Computed values

AgAl4 (space group I4/mmm) was studied in PET-OMAD-S (machine-learned potential), where its unit-cell volume (10 atoms) equals 161.6 Å³ and its volume per atom equals 16.16 Å³.
Sn6N (space group P-31c) was studied in rev-vdW-DF2, where its cell volume V (Z = 2) equals 332.7 Å³.
RuV$_{2}$ (space group P-3m1) was studied in SevenNet-l3i5 (machine-learned potential), where its cell volume V equals 40.45 Å³ and its number of formula units Z equals 1.
Ac$_{2}$CuSbSe$_{5}$ (space group Pnma) was studied in r²SCAN+rVV10, where its cell volume (Z = 4) equals 941.0 Å³.
AlGaSc$_{2}$ (space group Fm-3m) was studied in DFT-r2SCAN, where its conventional cell volume equals 302.4 Å³, its number of formula units Z equals 4 and its volume per atom equals 18.90 Å³.
Within PET-OMat-S (machine-learned potential), Au$_{5}$Na (space group P6/mmm) is found to have a unit cell volume of 126.5 Å³ and a number of atoms in the cell of 6.
Within DFT-PBEsol, Hf$_{2}$Sc$_{8}$Zr (space group P-1) (remark: doubtful: it relaxed to a cell whose proportions differ from the given one's by over 8%) is found to have a unit cell volume of 251.2 Å³ and a number of atoms in the cell of 11.
Within DFT (LDA), Ga$_{2}$PSb (space group P-4m2) is found to have a conventional cell volume (4 atoms) of 94.55 Å³.